DFT-r2SCAN predicts that tetragonal HfSnO4 (I41/a, no. 88) (remark: has imaginary modes; without LO-TO splitting) has a highest phonon wavenumber at q = 0 (without LO–TO splitting) of 737 1/cm.
PET-MAD-S 1.6 (machine-learned potential) predicts that Zr6WPt (I4/mmm) (-0.8% uniaxial strain along [110]) (remark: without LO-TO splitting) has a highest phonon wavenumber at q = 0 (without LO–TO splitting) of 192 1/cm.
DFT-r2SCAN predicts that Sr10O(PO4)6 (P3) (remark: has imaginary modes; without LO-TO splitting) has a highest phonon wavenumber at q = 0 (without LO–TO splitting) of 1108 1/cm.
PET-OMat-S+D3(BJ) (machine-learned potential) predicts that rhombohedral AlGaSnI6 (R3, no. 146) (+0.5% uniaxial strain parallel to [1-100]) (remark: without LO-TO splitting) has a highest phonon wavenumber at q = 0 (without LO–TO splitting) of 365 1/cm.
r2SCAN+rVV10 gives monoclinic C10H18MnN2O8 (P21/c, no. 14) (remark: without LO-TO splitting) a highest phonon wavenumber at q = 0 (without LO–TO splitting) of 3310 1/cm.
optB88-vdW predicts that orthorhombic germanium disulfide (Pnnm, no. 58) (remark: without LO-TO splitting) has a highest phonon wavenumber at q = 0 (without LO–TO splitting) of 438 1/cm.
DFT (LDA) predicts that rhombohedral ordered PbS0.5Te0.5 (R-3m, no. 166) (external pressure of 2 GPa) (remark: without LO-TO splitting) has a highest phonon wavenumber at q = 0 (without LO–TO splitting) of 177 1/cm.
DFT-PBEsol predicts that tetragonal TiNbGe2As2 (P4mm, no. 99) (remark: without LO-TO splitting) has a highest phonon wavenumber at q = 0 (without LO–TO splitting) of 301 1/cm.
r2SCAN+rVV10 gives orthorhombic YInS3 (Ama2, no. 40) (remark: without LO-TO splitting) a highest phonon wavenumber at q = 0 (without LO–TO splitting) of 357 1/cm.
DFT-r2SCAN predicts that monoclinic La4S2TeSeH4 (C2/m, no. 12) ((001)-plane biaxial strain: +2.4%) (remark: without LO-TO splitting) has a highest phonon wavenumber at q = 0 (without LO–TO splitting) of 1060 1/cm.
DFT-HSE06 predicts that α-potassium holmium double tungstate (remark: without LO-TO splitting) has a highest phonon wavenumber at q = 0 (without LO–TO splitting) of 966 1/cm.
MACE-MPA-0 (machine-learned potential) gives MoRh2Al (P4/mmm) (remark: without LO-TO splitting) a highest phonon wavenumber at q = 0 (without LO–TO splitting) of 310 1/cm.